[PBEsol+DMFT] Ca2RhAuN (P4/mmm): electronic heat capacity coefficient γ = 4.440 mJ/(mol K²)
[r2SCAN] Ta4CoRh5 (P-1): energy above hull = 73 meV/atom, cohesive energy = 6.83 eV/atom, states at Fermi level = 0.75 per eV per atom, unenhanced Sommerfeld coefficient = 17.6 mJ/(mol K²), density = 14.36 g/cm³, formation energy with spin-orbit coupling = -0.458 eV/atom